ZrPd₂BiS₆ (Pm, No. 6) by r²SCAN+rVV10 => volume of the unit cell (Z = 4) 859.2 Å³
ScNi2 (Fd-3m) by optB86b-vdW => cell volume V 322.1 Å³, number of formula units Z 8